Computed values

trigonal ZrTi2Te6 [P-31m, No. 162] by rVV10 => incompressibility 33 GPa
melt-quenched amorphous As–Sb–Te–Se (22 at.% As, 22 at.% Sb, 32 at.% Te and 24 at.% Se) by r²SCAN+rVV10 (remark: a learned potential made the glass; this method failed its lab check; its conductivities tend to be low) => thermal conductivity (Allen-Feldman, 600 K) 0.142 W m-1 K-1